DFT results

HgZn3Se3Te (space group Pmm2) by r²SCAN → cell volume V 206.0 Å³, number of formula units Z 1
PtZnGe (space group F-43m) by GGA-PBE → cell volume V 215.6 Å³, number of atoms in the cell 12
CdMgZnS3 (space group Cc) by GGA-PBEsol → cell volume V 528.4 Å³, number of atoms in the cell 24
Mo3B4 (space group Immm) by HSE → cell volume V 132.5 Å³, number of atoms in the cell 14, volume per atom 9.467 Å³
α-Sn (space group Fd-3m) by RPBE → cell volume V (8 atoms) 302.5 Å³, volume per atom 37.81 Å³
MoOBr2Cl2 (space group P1) by LDA → cell volume V (Z = 1) 129.7 Å³
Fe3Co2Ge3 (space group Cmcm) by r²SCAN → cell volume V 396.8 Å³, number of formula units Z 4
TiNiCu2 (space group P4/nmm) by r²SCAN → cell volume V 99.32 Å³, number of formula units Z 2